[DFT (PBE)] CsRbAu2Cd [Imm2]: cell volume (Z = 2) = 340.1 Å³
[DFT (PBE)] CsCNS [Pnma]: cell volume = 458.1 Å³, number of formula units Z = 4, volume per atom = 28.63 Å³
[DFT (r2SCAN)] Na9Li19Si7O28 [P1]: cell volume = 657.1 Å³, number of atoms in the cell = 63
[DFT (LDA)] BeZn2Te3 [Cmc21]: cell volume (Z = 4) = 595.0 Å³